Simulation summary

cubic Fr₂Te [Fm3̄m, no. 225]; r²SCAN+rVV10; volume of the unit cell (12 atoms): 729.0 Å³; volume per atom: 60.75 Å³
wurtzite GaP; PET-MAD-S 1.6 (machine-learned potential); volume of the unit cell (Z = 2): 80.97 Å³
trigonal Sc₂CuGaO₅ [P3m1, no. 156]; rev-vdW-DF2; volume of the unit cell (9 atoms): 106.6 Å³
trigonal K₂In₇ [P3̄m1, no. 164]; DFT (r2SCAN); volume of the unit cell: 266.8 Å³; number of formula units Z: 1
Ti2MoIr [Fm-3m]; DFT (LDA); volume of the unit cell (16 atoms): 230.1 Å³
orthorhombic V₅Ge [Cmmm, no. 65]; PET-OMat-S (machine-learned potential); volume of the unit cell: 162.6 Å³; number of atoms in the cell: 12
monoclinic LaCuSnS₃ [P2₁/m, no. 11]; CHGNet 0.3.0 (machine-learned potential); volume of the unit cell: 297.9 Å³; number of atoms in the cell: 12
rhombohedral RbNa₃Li₂Sb₂ [R3̄m, no. 166]; r²SCAN+rVV10; volume of the unit cell (hexagonal axes, 24 atoms): 645.6 Å³
Sb6S3Se2Te4 [Cm]; r²SCAN+D3(BJ); volume of the unit cell (Z = 2): 873.3 Å³
orthorhombic Ba₂Ge₂Bi [Pmc2₁, no. 26]; DFT (r2SCAN); volume of the unit cell (Z = 16): 2942 Å³
orthorhombic Li₂Hg₄O₃ [Fmm2, no. 42]; DFT (r2SCAN); volume of the unit cell (36 atoms): 635.4 Å³
cubic SrPb₃Po₄ [Pm3̄m, no. 221]; DFT (r2SCAN); volume of the unit cell (8 atoms): 303.5 Å³
trigonal InBN₂ [P3m1, no. 156]; PET-OMat-S (machine-learned potential); volume of the unit cell: 43.03 Å³; number of formula units Z: 1
tetragonal AuZn₂Ge [P4/mmm, no. 123]; PBEsol+D3(BJ); volume of the unit cell: 61.31 Å³; number of atoms in the cell: 4; volume per atom: 15.33 Å³
rhombohedral BaLaMgRuO₆ [R3, no. 146]; DFT (r2SCAN); volume of the unit cell (hexagonal axes, Z = 3): 380.1 Å³; volume per atom: 12.67 Å³
monoclinic La₄SnSbTe₂ [P2/m, no. 10]; DFT (PBEsol); volume of the unit cell (Z = 1): 267.4 Å³
orthorhombic ZrTi₃O₈ [C222, no. 21]; MACE-MPA-0 (machine-learned potential); volume of the unit cell: 302.4 Å³; number of atoms in the cell: 24
Zn5CdO6 [R32]; OFR2; volume of the unit cell (hexagonal axes, Z = 3): 432.9 Å³; volume per atom: 12.03 Å³
SrPtAs [P63/mmc]; AM05; volume of the unit cell: 139.7 Å³; number of atoms in the cell: 6
ZrNiZnAl [F-43m]; DFT (r2SCAN); volume of the unit cell: 240.2 Å³; number of formula units Z: 4; volume per atom: 15.01 Å³
anti-Th3P4-type La₄Sb₃; DFT (r2SCAN); volume of the unit cell (28 atoms): 919.8 Å³
cubic Co₂Si [Fm3̄m, no. 225]; OFR2; volume of the unit cell: 141.3 Å³; number of formula units Z: 4
tetragonal NiCuAl₂ [P4/mmm, no. 123]; DFT (r2SCAN); volume of the unit cell: 49.05 Å³; number of atoms in the cell: 4
NaCaB5O6(OH)6·5H2O [P-1]; revPBE+D3; volume of the unit cell (Z = 2): 680.0 Å³